Computed values

With PBE+D3(BJ), we obtain for Cd1 Te2 Zn1 (space group R3m, no. 160) a unit cell volume (hexagonal axes) of 374.8 Å³ and a number of formula units Z of 3. Calculations on Pt6 Si4 Zr1 (space group P-6m2, no. 187) with MACE-MPA-0 (machine-learned potential) yield a unit cell volume of 170.0 Å³ and a number of formula units Z of 1. Calculations on Mo1 Pd1 Pt1 Rh1 (space group P4mm, no. 99) with r²SCAN yield a unit cell volume (Z = 1) of 59.28 Å³ and a volume per atom of 14.82 Å³. Calculations on SrTiO3 (space group P21/m) with GGA-PBEsol yield a unit cell volume (Z = 2) of 161.9 Å³. With r²SCAN, we obtain for CaAu5Al (space group I-4m2) a unit cell volume (14 atoms) of 265.2 Å³ and a volume per atom of 18.94 Å³. Calculations on Al3 Hf3 Ir2 Rh1 (space group P-62m, no. 189) with r²SCAN yield a unit cell volume (9 atoms) of 152.1 Å³. With GGA-PBEsol, we obtain for rocksalt NaCl (space group Fm-3m, no. 225) a unit cell volume (Z = 4) of 175.2 Å³. With MACE-MPA-0 (machine-learned potential), we obtain for CdIn2GeO6 (space group P-6m2) a unit cell volume (Z = 1) of 138.2 Å³.